Computed values

DFT-r2SCAN run on cubic TaNbVW (F-43m, cubic) finished: reflectance (450 nm) = 51 %, reflectance (550 nm) = 52 %, reflectance (633 nm) = 52 %, reflectance (650 nm) = 52 %
r2SCAN+rVV10 run on orthorhombic La6SnAs4 (Cmcm, orthorhombic) finished: volume = 32 Å³ per atom
DFT-r2SCAN run on cubic HfAuCu4 (F-43m, cubic), +2% (001) biaxial strain, out-of-plane dimension fixed (remark: without LO-TO splitting) finished: highest zone-center phonon = 312 cm⁻¹
r2SCAN with spin–orbit coupling run on monoclinic Cu2MnSnTe2S2 (C2, monoclinic) finished: magnetic anisotropy constant = 0.17 MJ/m³, magnetic anisotropy energy = 0.21 meV per magnetic atom
r2SCAN+rVV10 run on KNbOBr2Cl2 (C2) finished: electron mass within layers = 1.8 m_e, electron density of states mass = 4.2 m_e, effective density of conduction states at 300 K = 2.2e+20 per cm³, distance to the next conduction band = 0.59 eV, hole mass = 2.6 m_e, hole mass within layers = 2.2 m_e
DFT-r2SCAN run on Ho6Co2Al (Immm), (101) surface, ending in half a plane of Al over Co finished: tensile surface stress averaged over directions = 0.3 N/m
r2SCAN+rVV10 run on NbSe2 contact to monolayer WSe2 finished: unrelaxed work of separation = 0.310 J/m², spacing = 3.42 Å, work function of the contact = 5.80 eV, change of vacuum level on adding the sheet = -0.473 eV
r2SCAN+rVV10 run on PH7ClF3 (P1) finished: density = 1.67 g/cm³, energy above competing phases = 21 meV/atom, cohesive energy = 2.97 eV/atom